Computed values

## CaSn2O4 (space group Imma)
HSE06 results
calculated E_g^dir: 2.70 eV
calculated energy gap including spin-orbit interaction: 2.36 eV
calculated minimum direct band gap with spin-orbit coupling: 2.69 eV

## Pd2HgLiF8 (space group #12)
HSE06 results
calculated E_g^dir: 0.48 eV

## Pa2PoO7 (space group R-3m)
HSE06 results
calculated E_g^dir: 4.63 eV
calculated energy gap including spin-orbit interaction: 3.08 eV
calculated minimum direct band gap with spin-orbit coupling: 3.52 eV

## Ga2TeSe2 (space group I41md)
HSE06 results
calculated E_g^dir: 2.68 eV
calculated energy gap including spin-orbit interaction: 2.42 eV

## RePO5 (space group #15)
r2SCAN results
calculated E_g^dir: 0.28 eV
calculated energy gap including spin-orbit interaction: 0.00 eV

## Ca2I3Cl (space group C2/m)
HSE06 results
calculated E_g^dir: 4.91 eV
calculated energy gap including spin-orbit interaction: 4.45 eV
calculated minimum direct band gap with spin-orbit coupling: 4.60 eV

## SrCrP2O8 (space group #2)
HSE06 results
calculated E_g^dir: 1.79 eV

## Y2Si3O3N4 (space group #113)
HSE06 results
calculated E_g^dir: 4.79 eV
calculated energy gap including spin-orbit interaction: 4.10 eV

## ZrHfSeS5 (space group #6)
HSE06 results
calculated E_g^dir: 1.91 eV

## Ti2MgS4 (space group #5)
HSE06 results
calculated E_g^dir: 0.54 eV

## Li2GeIrO6 (space group #34)
HSE06 results
calculated E_g^dir: 1.93 eV

## La3YTe6 (space group P21/c)
HSE06 results
calculated E_g^dir: 2.00 eV
calculated energy gap including spin-orbit interaction: 1.45 eV
calculated minimum direct band gap with spin-orbit coupling: 1.75 eV